DFT results

According to r2SCAN+rVV10 with HSE06 band edges, a film of cubic Mg3NF3 (100) on cubic Ge (100), coincidence cell 4 has a valence offset (film less substrate) of -3.30 eV and a conduction offset (film less substrate) of 1.51 eV.

According to r2SCAN+rVV10 with HSE06 band edges, a film of cubic GaP (110) on cubic LaAlO3 (110), coincidence cell 2 has a valence offset (film less substrate) of 3.20 eV and a conduction offset (film less substrate) of 0.544 eV.

According to r2SCAN+rVV10 with HSE06 band edges, a film of tetragonal InGaAs2 (001) [zincblende (100)] on tetragonal Cu2ZnSiTe4 (001) has a valence offset (film less substrate) of 0.61 eV and a conduction offset (film less substrate) of 0.29 eV.

According to r2SCAN+rVV10 with HSE06 band edges, a film of cubic NaCl (100) on kesterite Cu2ZnSnS4 (100) has a valence offset (film less substrate) of -1.99 eV and a conduction offset (film less substrate) of 3.37 eV.

At the r2SCAN+rVV10 with HSE06 band edges level, Fm-3m CaO(100) on Cmce P(010) shows a valence offset (film less substrate) of -0.94 eV and a conduction offset (film less substrate) of 3.98 eV.

At the r2SCAN+rVV10 with HSE06 band edges level, a film of cubic PbSe (111) on hexagonal WS2 (0001) shows a valence offset (film less substrate) of 1.02 eV.

According to r2SCAN+rVV10 with HSE06 band edges, P-3m1 MgCl2(0001) on P-3m1 ZrS2(0001) has a valence offset (film less substrate) of -2.18 eV and a conduction offset (film less substrate) of 3.15 eV.

At the r2SCAN+rVV10 with HSE06 band edges level, a film of tetragonal RbAgO (100) on cubic MgAl2O4 (111) shows a valence offset (film less substrate) of 1.40 eV and a conduction offset (film less substrate) of -2.98 eV.

At the r2SCAN+rVV10 with HSE06 band edges level, P63/mmc TlInS2(0001) on Fm-3m CaF2(111) shows a valence offset (film less substrate) of 5.50 eV and a conduction offset (film less substrate) of -3.21 eV.

At the r2SCAN+rVV10 with HSE06 band edges level, a film of monoclinic Cu2GeS3 (010) on cubic InP (110) shows a valence offset (film less substrate) of 0.622 eV and a conduction offset (film less substrate) of 0.470 eV.

According to r2SCAN+rVV10 with HSE06 band edges, Pmn21 Cu2MgSiS4(010) on Pm-3m SrTiO3(100) has a valence offset (film less substrate) of 1.27 eV and a conduction offset (film less substrate) of 1.04 eV.

At the r2SCAN+rVV10 with HSE06 band edges level, Pbcm TlF(100) on Pnna SnWO4(010) shows a valence offset (film less substrate) of -0.839 eV and a conduction offset (film less substrate) of 0.878 eV.

At the r2SCAN+rVV10 with HSE06 band edges level, a film of cubic Xe (100) on NaCl-type LuN (100) shows a valence offset (film less substrate) of -4.36 eV and a conduction offset (film less substrate) of 1.54 eV.

At the r2SCAN+rVV10 with HSE06 band edges level, a film of hexagonal ZnO (10-10) on λ-LaBO3 (101) shows a valence offset (film less substrate) of 0.72 eV and a conduction offset (film less substrate) of -3.49 eV.

At the r2SCAN+rVV10 with HSE06 band edges level, a film of rhombohedral CuInO2 (11-20) on trirutile Bi2MgO6 (110) shows a valence offset (film less substrate) of 0.77 eV and a conduction offset (film less substrate) of 1.39 eV.

According to r2SCAN+rVV10 with HSE06 band edges, a film of cubic GaN (110) on tetragonal BaSrTi2O6 (100) [perovskite (110)] has a valence offset (film less substrate) of 1.35 eV and a conduction offset (film less substrate) of 1.04 eV.